Computed values

With AMSET without the carriers' screening of phonons (r2SCAN's bands fitted to HSE06's, with spin-orbit coupling), we obtain for Zn2TeS [Cm] a fraction of electron scattering due to polar phonons in the pure crystal at 600 K of 97 %, an AMSET n-type PF_best/PF_worst at 600 K and the optimal doping for the best axis of 1.0, a (S²σ)_max along the best-performing axis (n-type, T = 600 K, AMSET) of 4.6 μW/(cm K²), an n-type electrical conductivity from AMSET at a carrier density of 10¹⁹ cm⁻³ and T = 600 K of 149 S/cm and an AMSET carrier mobility at an n-type doping level of 10¹⁹ cm⁻³ and T = 600 K of 93 cm²/(V s).